{"formula": "Li4OBrI", "sg": "I4mm", "xc": "HSE06", "cell volume [Å³]": 238.9, "number of formula units Z": 2}
{"formula": "KLaI4", "sg": "P4/mmm", "xc": "LDA+SOC", "volume of the conventional unit cell [Å³]": 236.2, "number of atoms in the cell": 6}
{"formula": "C2H2N2S", "sg": "Pnma", "xc": "HSE06+D3(BJ)", "volume of the conventional unit cell [Å³]": 399.7, "number of atoms in the cell": 28}
{"formula": "NaBeBi", "sg": "P63/mmc", "xc": "PBEsol", "cell volume [Å³]": 145.5, "number of atoms in the cell": 6, "volume per atom [Å³]": 24.24}